Formula & Symmetry & Case & Functional & Remark & Result \\
\hline
RbLiOsCl6 & P312 & - & r2SCAN+rVV10 & - & depth of the opposite-spin VBM below the overall VBM 0.51 eV; spin splitting between the conduction band edges 1.90 eV \\
Y$_6$PaO$_{12}$ & R$\bar{3}$, no. 148 & - & r2SCAN & - & yttrium 4d density of states at the Fermi energy per eV per yttrium atom 0.041; protactinium 6d density of states at the Fermi energy per eV per protactinium atom 0.015; protactinium 5f density of states at the Fermi energy per eV per protactinium atom 0.22; oxygen 2p density of states at the Fermi energy per eV per oxygen atom 0.81 \\
CaSnO3 & Cmcm & - & r2SCAN & - & Δa/a (%) per 1% ΔV/V 0.30; per cent change in b-axis length for a unit-cell volume change of 1 per cent 0.42; percent c-axis strain at 1% volumetric strain 0.28 \\
In$_2$Ga$_4$N$_3$Sb$_3$ & P3m1, no. 156 & - & PBEsol & without LO-TO splitting & highest Γ-point phonon frequency 588 1/cm \\
HfZrAlSi & Amm2 & (111) surface & PBEsol & - & surface formation energy 1.91 J m⁻² \\
ordered Mg$_{0.2}$Cd$_{0.4}$Zn$_{0.4}$Se & Imm2, no. 44 & - & PBEsol & doubtful & average electronic part of the relative permittivity 6.966; directionally averaged lattice thermal conductivity κ$_L$ at room temperature 5.341 W/(m K); Tr(κ$_L$)/3 at room temperature with zero isotopic mass variance 5.464 W/(m K); direction-averaged n(0) 2.639 \\
KScTe$_2$ & P$\bar{3}$m1, no. 164 & - & PET-OMAD-S (machine-learned potential) & - & isotropic shear modulus μ (Hill approximation) 19.49 GPa; Young's modulus (Voigt–Reuss–Hill average) 48.32 GPa; elastic stiffness constant C$_{11}$ 55.90 GPa; elastic stiffness constant C$_{12}$ 17.14 GPa; elastic stiffness constant C$_{13}$ 18.04 GPa; elastic stiffness constant C$_{33}$ 60.43 GPa \\
ZnWO4 & P2/c & Li on Zn's site & r2SCAN with HSE06 band edges & - & E$_{ZPL}$ (electron capture, initial charge 0) 3.73 eV; structural relaxation energy after a defect of charge 0 captures an electron 1.18 eV; ⟨ħω⟩ (e⁻ capture, initial q = 0) 58 meV; lower bound on the HR factor for electron capture at charge 0 20.4; classical barrier for nonradiative electron capture in the 0 charge state 1.37 eV; peak photon energy emitted if electron capture by the 0 charge state is radiative 2.55 eV \\
MnAuAl$_2$ & P4/mmm, no. 123 & - & r2SCAN & - & Bader volume averaged over Mn sites 15.8 Å3; Bader volume averaged over Au sites 23.0 Å3; Bader volume averaged over Al sites 10.4 Å3 \\
cubic Al(100) on top of tetragonal BaHCl(001) & - & - & r2SCAN+rVV10 & this method failed a lab check: work of separation & ideal work of separation 0.288 J m⁻² \\
Rb$_3$DyTm$_2$O$_6$ & C2/m, no. 12 & - & r2SCAN & 4f levels left out & E above hull 1 meV/atom; density ρ 7.12 g/cm^3 \\
MgZnTe2 & I-42d & interstitial Mg, in the growth that favours it most & r2SCAN+rVV10 with HSE06 band edges & - & midgap formation energy 1.98 eV \\